DFT results

| Crystal | Space group | System | Method | Remark | Result | experimental value |
|---|---|---|---|---|---|---|
| Pd<sub>8</sub>Ga<sub>2</sub>Te | C2/m, No. 12 | - | r2SCAN meta-GGA | - | bare Drude plasma energy 4.54 eV; minimum Drude plasma frequency over polarization directions 3.72 eV; LSPR quality factor −ε′/ε″ (λ = 633 nm) 0.20; solar absorptance of an opaque sample 39 %; fraction of daylight transmitted by a 10-nm-thick film 28 %; hyperbolic bandwidth 0.00 eV | - |
| C<sub>10</sub>H<sub>11</sub>AuIN<sub>3</sub> | P-1, No. 2 | - | r²SCAN+rVV10 | - | effective electron mass in the a direction 1.9 m_e; electron effective mass at 18° from the b axis 13 m_e; effective electron mass along c* 20 m_e | - |
| BaAg<sub>2</sub>Ge<sub>2</sub> | I4/mmm, No. 139 | - | r2SCAN meta-GGA | - | E<sub>f</sub> -0.4 eV per atom | - |
| LaP<sub>3</sub>O<sub>9</sub> | C222<sub>1</sub>, No. 20 | electrons | r²SCAN with spin–orbit coupling | The electrons are so heavy that they may hop rather than move in bands, which the calculation assumes | highest power factor normalised by the relaxation time at room temperature 1.8 ×10¹⁰ W/(m K² s); highest power factor normalised by the relaxation time at 600 K 1.2 ×10¹⁰ W/(m K² s); highest power factor normalised by the relaxation time at 900 K 0.89 ×10¹⁰ W/(m K² s) | - |
| Mn<sub>2</sub>SnF<sub>8</sub> | C2/m, No. 12 | - | r²SCAN+U shifted to the HSE06 gap | - | n(0) 1.52; ε<sub>inf</sub> 2.32; real part of the complex refractive index at 589 nm 1.54; Δn(λ → ∞) 0.025; birefringence at 589 nm 0.027; V-number 54 | - |
| NbMoN<sub>2</sub> | P6<sub>3</sub>/mmc, No. 194 | - | PET-MAD-S 1.6 (machine-learned potential) | without LO-TO splitting | ω<sub>max</sub>(Γ) 632 1/cm | - |
| alpha-MoO3 | Pnma | Cl on O's site, site 4c at 0.23 0.25 0.03 | r²SCAN+rVV10 with HSE06 band edges | further charges may be stable | (0/+1) level relative to the valence band maximum 2.13 eV; (0/+1) level's depth below the conduction band minimum 1.15 eV | - |
| C13H9BrN2O2Se | P21/c | - | HSE06+D3 | doubtful | harmonic mean of the directional hole effective masses 4.452 m_e | - |
| GaAl<sub>4</sub>P<sub>5</sub> | Imm2, No. 44 | vacant aluminum site, 4d site at (0, 0.4, 0), at the chemical potential limit giving the lowest defect formation energy | r²SCAN with HSE06 band edges | further charges may be stable | defect formation energy at the valence band maximum (q = +3) 0.83 eV; defect formation energy at the valence band maximum (q = +2) 1.73 eV; defect formation energy at the valence band maximum (q = +1) 2.45 eV; defect formation energy at the valence band maximum (q = 0) 4.02 eV; defect formation energy at the valence band maximum (q = -1) 4.85 eV; defect formation energy at the valence band maximum (q = -2) 6.34 eV | - |
| C<sub>7</sub>H<sub>10</sub>N<sub>2</sub>O<sub>6</sub> | C2/c, No. 15 | - | r²SCAN+rVV10 | - | splitting of the top two valence bands 0.00 eV | - |
| WMoSn | I4/mmm | - | CHGNet 0.3.0 (machine-learned potential) | doubtful: it relaxed to a cell whose proportions differ from the given one's by over 8% | min. optical phonon freq. at Γ (imag. as negative) 35.77 1/cm | - |
| t-ZrO<sub>2</sub> | - | yttrium atom occupying a zirconium lattice site, growth conditions most conducive to defect formation | r²SCAN with HSE06 band edges | - | defect formation energy at the valence band maximum (q = +1) 0.69 eV; defect formation energy at the valence band maximum (q = -1) 2.94 eV | - |
| Zr<sub>4</sub>Ir<sub>3</sub> | R-3m, No. 166 | - | r2SCAN meta-GGA | - | E<sub>f</sub> -0.8 eV per atom | - |
| LiV<sub>5</sub>Cl<sub>12</sub> | C2/m, No. 12 | - | r²SCAN+U+rVV10 | - | magnetisation μ<sub>0M</sub> 0.24 T; spin polarization P at the Fermi energy 100 % | - |
| InBiS2 | C2/m | - | r²SCAN-L | doubtful: it includes the strain energy of another functional's geometry | E<sub>f</sub> -0.5 eV per atom | - |
| zinc-blende CuCl | - | - | vdW-DF2 | - | TO phonon frequency at Γ 99.3 1/cm | zone-centre TO phonon = 172 cm⁻¹ (zincblende) |
| FeRhTeO<sub>6</sub> | P4<sub>2</sub>nm, No. 102 | - | r²SCAN+U | - | energy above the ground-state hull 0.0 meV/atom; mass density 6.49 g/cm³; E<sub>form</sub> (SOC) -1.299 eV per atom | - |
| Sr<sub>3</sub>Rh<sub>7</sub>Si<sub>2</sub> | R-3m, No. 166 | - | r2SCAN meta-GGA | - | DOS at the Fermi level 0.61 per eV per atom | - |
| NaOH | Pbcm, No. 57 | - | HSE06 hybrid DFT | - | calculated lowest direct bandgap 5.39 eV | - |
| Rb<sub>3</sub>Sc<sub>8</sub>S<sub>12</sub> | C2/m, No. 12 | - | r²SCAN+rVV10 | - | volume per atom 21 Å³ per atom | - |
| C7H6CuIN4 | P-1 | - | r²SCAN+rVV10 | - | d<sub>NN</sub>(C–H) 1.08 Å; d<sub>NN</sub>(C–N) 1.31 Å; closest C–C contact distance 1.38 Å; d<sub>NN</sub>(Cu–N) 1.97 Å; d<sub>NN</sub>(Cu–I) 2.70 Å | - |
| bilayer with PtSeS on top of hafnium diselenide | - | - | r²SCAN+rVV10 | - | interlayer binding energy 14.35 meV/Å^2; interlayer distance 3.356 Å; interface dipole 0.051 eV | - |
| Y<sub>2</sub>Ni<sub>4</sub>ZnSi<sub>3</sub> | P-4m2, No. 115 | - | r2SCAN meta-GGA | - | volume per atom 15 Å³ per atom | - |
| MgHg<sub>3</sub>Te<sub>4</sub> (110) | Pmn2<sub>1</sub>, No. 31 | outermost layer HgTe, subsurface HgTe, HgTe and MgTe | r²SCAN+rVV10 | - | Te surface-atom displacement along the outward normal, referenced to the slab center 0.14 Å; Hg surface-atom displacement along the outward normal, referenced to the slab center -0.70 Å | - |
| Gd<sub>2</sub>S<sub>3</sub> | Pnma, No. 62 | - | r2SCAN meta-GGA | the magnetic order is undecided | magnetic moment 0.0 μ_B/atom | - |
| CsRbK<sub>2</sub>H<sub>4</sub> | I4/mmm, No. 139 | - | r²SCAN+rVV10 | - | splitting of the top two valence bands 0.07 eV | - |
| Ge<sub>2</sub>Si | P-3m1, No. 164 | (0001) in-plane biaxial strain of +1.5% | GFN1-xTB (tight binding) | - | total energy per atom referenced to zero strain 4.708 meV/atom; average in-plane normal stress (+ tensile, − compressive) 2.103 GPa | - |
| KIrO<sub>3</sub> | Pn-3, No. 201 | - | r2SCAN meta-GGA | - | calculated band gap with SOC 0.00 eV | - |
| monoclinic HfO<sub>2</sub> | P2<sub>1</sub>/c, No. 14 | complex of an interstitial lithium atom and a vacant hafnium site | HSE06 hybrid DFT | the host may rearrange around v_Hf–Li_i(+2); a lower state of v_Hf–Li_i(+2) may be missing; shallow levels aren't counted | most positive stable charge state 2 e | - |
| Ba<sub>2</sub>AuSi<sub>3</sub> | Fmmm, No. 69 | - | r2SCAN meta-GGA | - | volume per atom 26 Å³ per atom | - |
| Ca3PdSn5 | P-62m | - | r2SCAN meta-GGA | metallic, and in good metals electrons carry most of the heat | ratio of bulk to shear moduli (K/G) 3.18; longitudinal acoustic velocity 3.60 km s⁻¹; transverse speed of sound 1.69 km s⁻¹; average sound speed v<sub>avg</sub> 1.91 km s⁻¹; Debye temperature 191 K; minimum lattice thermal conductivity 0.44 W/(m K) | - |
| CaSiTeO6 | P312 | temperature: 300 | Boltzmann equation in PET-MAD, on a structure that the potential relaxed and DFT didn't | - | average phonon thermal conductivity at room temperature from Boltzmann transport with an ML potential 13.84 W/(m K); MLIP-BTE lattice thermal conductivity κ<sub>L</sub> in the best-conducting direction at room temperature 17.43 W/(m K); lattice thermal conductivity along the least conductive direction at room temperature (BTE, machine-learned potential) 6.66 W/(m K); κ<sub>L</sub> anisotropy (max/min) at room temperature from the phonon BTE with an ML potential 2.62; average isotopically pure lattice thermal conductivity at room temperature (BTE, machine-learning potential) 14.16 W/(m K); average phonon linewidth-to-frequency ratio at room temperature from the Boltzmann transport equation with a machine-learned interatomic potential 0.84 % | - |